Calculated properties

OsMnSi2 (space group P21, No. 4); PET-OMat-S (machine-learned potential); lowest zone-center optical phonon frequency (negative if imaginary): 125.0 1/cm
bixbyite scandium(III) oxide, vacant O site paired with Si substituting for Sc; PBE0; (+3/+2) charge transition level above the VBM: 4.08 eV; (+2/+1) charge transition level above the VBM: 4.49 eV; (+1/−1) charge transition level above the VBM: 5.15 eV; (−1/−3) charge transition level above the VBM: 5.61 eV
Er5Au2Sb (space group I4/mcm), (001) surface, ending in half a plane of Sb over 2 Er; DFT-r2SCAN; surface formation energy: 0.92 J/m^2
AlV3O9 (space group C2/c); DFT-HSE06; calculated smallest direct gap: 3.90 eV
potassium hexafluoroplatinate(IV) (K2PtF6) (space group P-3m1, No. 164); DFT-r2SCAN; calculated SOC-corrected minimum direct gap: 2.97 eV
SnMg2SiP4 (space group I-4, No. 82), vacant Si site, growth conditions giving the lowest defect formation energy; r2SCAN with HSE06 band edges; formation energy with the Fermi level at midgap: 1.91 eV
lanthanum orthotellurate (La2TeO6) (space group P212121, No. 19), holes; r2SCAN+SOC (remark: The holes are so heavy that they may hop rather than move in bands, which the calculation assumes); Seebeck coefficient α for a doping density of 1e+18/cm³ at 300 K: 765 μV K⁻¹; Seebeck coefficient α for a doping density of 1e+19/cm³ at 300 K: 567 μV K⁻¹; Seebeck coefficient α for a doping density of 1e+20/cm³ at 300 K: 368 μV K⁻¹; Seebeck coefficient α for a doping density of 1e+21/cm³ at 300 K: 166 μV K⁻¹
C3H6N8 (space group P-1, No. 2), biaxial ε∥ = -1%, (001) plane; HISS; calculated lowest direct band-gap energy E_dir: 5.826 eV